Computed values

Compound & Symmetry & Functional & Result \\
\hline
Y2Fe3B6 & Cmmm & r²SCAN & E$_{hull}$ 29 meV atom⁻¹; E$_{coh}$ 5.87 eV atom⁻¹; DOS at E$_{F}$ 0.30 per eV per atom; unrenormalized Sommerfeld coefficient γ$_{0}$ 7.8 mJ/(mol K²); density 5.74 g/cc \\
CaAu$_{3}$Sb & P2$_{1}$/c, #14 & r²SCAN & E$_{hull}$ 78 meV atom⁻¹; E$_{coh}$ 3.46 eV atom⁻¹; DOS at E$_{F}$ 0.33 per eV per atom; unrenormalized Sommerfeld coefficient γ$_{0}$ 3.95 mJ/(mol K²); density 11.36 g/cc; formation energy with SOC -0.473 eV atom⁻¹ \\
ScRu$_{3}$B$_{4}$ & Cmcm, #63 & r²SCAN & E$_{hull}$ 53 meV atom⁻¹; E$_{coh}$ 6.51 eV atom⁻¹; DOS at E$_{F}$ 0.31 per eV per atom; unrenormalized Sommerfeld coefficient γ$_{0}$ 5.92 mJ/(mol K²); density 7.76 g/cc \\
LaRh$_{6}$Ge$_{3}$As & P-6m2, #187 & r²SCAN & E$_{hull}$ 8 meV atom⁻¹; E$_{coh}$ 5.42 eV atom⁻¹; DOS at E$_{F}$ 0.31 per eV per atom; unrenormalized Sommerfeld coefficient γ$_{0}$ 8.0 mJ/(mol K²); density 10.03 g/cc \\
orthorhombic NbFePd4 & Pmmm & r²SCAN & E$_{hull}$ 62 meV atom⁻¹; E$_{coh}$ 4.86 eV atom⁻¹; DOS at E$_{F}$ 0.60 per eV per atom; unrenormalized Sommerfeld coefficient γ$_{0}$ 8.52 mJ/(mol K²); density 10.65 g/cc \\
LaY$_{2}$Ni & Pnma, #62 & r²SCAN & E$_{hull}$ 7 meV atom⁻¹; E$_{coh}$ 4.40 eV atom⁻¹; DOS at E$_{F}$ 0.66 per eV per atom; unrenormalized Sommerfeld coefficient γ$_{0}$ 6.28 mJ/(mol K²); density 5.54 g/cc \\
Y7Ru2Se2 & Imm2 & r²SCAN & E$_{hull}$ 24 meV atom⁻¹; E$_{coh}$ 5.14 eV atom⁻¹; DOS at E$_{F}$ 0.54 per eV per atom; unrenormalized Sommerfeld coefficient γ$_{0}$ 14.1 mJ/(mol K²); density 5.93 g/cc \\
K$_{3}$Po$_{2}$ & C2/c, #15 & r²SCAN+rVV10 & E$_{hull}$ 41 meV atom⁻¹; E$_{coh}$ 2.50 eV atom⁻¹; DOS at E$_{F}$ 0.10 per eV per atom; unrenormalized Sommerfeld coefficient γ$_{0}$ 1.15 mJ/(mol K²); density 4.46 g/cc; formation energy with SOC -0.912 eV atom⁻¹ \\
SrAgMnCl$_{6}$ & P-31c, #163 & r²SCAN+U+rVV10 & E$_{hull}$ 62 meV atom⁻¹; DOS at E$_{F}$ 0.22 per eV per atom; unrenormalized Sommerfeld coefficient γ$_{0}$ 4.59 mJ/(mol K²); density 3.46 g/cc \\
LaPt3Ge & Cmcm & r²SCAN & E$_{hull}$ 0.0 meV atom⁻¹; E$_{coh}$ 5.99 eV atom⁻¹; DOS at E$_{F}$ 0.45 per eV per atom; unrenormalized Sommerfeld coefficient γ$_{0}$ 5.35 mJ/(mol K²); density 13.66 g/cc; formation energy with SOC -0.980 eV atom⁻¹ \\
CoPdPt3 & C2/m & r²SCAN & E$_{hull}$ 33 meV atom⁻¹; E$_{coh}$ 5.26 eV atom⁻¹; DOS at E$_{F}$ 0.98 per eV per atom; unrenormalized Sommerfeld coefficient γ$_{0}$ 11.55 mJ/(mol K²); density 17.09 g/cc; formation energy with SOC -0.080 eV atom⁻¹ \\
Ag$_{4}$Br$_{5}$Cl$_{2}$ & P-1, #2 & r²SCAN+rVV10 & E$_{hull}$ 75 meV atom⁻¹; E$_{coh}$ 2.41 eV atom⁻¹; DOS at E$_{F}$ 0.46 per eV per atom; unrenormalized Sommerfeld coefficient γ$_{0}$ 11.9 mJ/(mol K²); density 5.04 g/cc \\
Y$_{2}$FeCo & R3m, #160 & r²SCAN+rVV10 & E$_{hull}$ 100 meV atom⁻¹; E$_{coh}$ 4.66 eV atom⁻¹; DOS at E$_{F}$ 0.40 per eV per atom; unrenormalized Sommerfeld coefficient γ$_{0}$ 3.80 mJ/(mol K²); density 5.41 g/cc \\
Y$_{2}$MgIn$_{2}$ & P4/mbm, #127 & r²SCAN & E$_{hull}$ 33 meV atom⁻¹; E$_{coh}$ 3.48 eV atom⁻¹; DOS at E$_{F}$ 0.63 per eV per atom; unrenormalized Sommerfeld coefficient γ$_{0}$ 7.45 mJ/(mol K²); density 5.33 g/cc \\
Mg$_{2}$PdSn & P4/mmm, #123 & r²SCAN & E$_{hull}$ 68 meV atom⁻¹; E$_{coh}$ 3.11 eV atom⁻¹; DOS at E$_{F}$ 0.30 per eV per atom; unrenormalized Sommerfeld coefficient γ$_{0}$ 2.84 mJ/(mol K²); density 5.86 g/cc; formation energy with SOC -0.414 eV atom⁻¹ \\
HfRh$_{2}$ & Cmmm, #65 & r²SCAN & E$_{hull}$ 6 meV atom⁻¹; E$_{coh}$ 6.63 eV atom⁻¹; DOS at E$_{F}$ 0.58 per eV per atom; unrenormalized Sommerfeld coefficient γ$_{0}$ 4.08 mJ/(mol K²); density 13.54 g/cc; formation energy with SOC -0.885 eV atom⁻¹ \\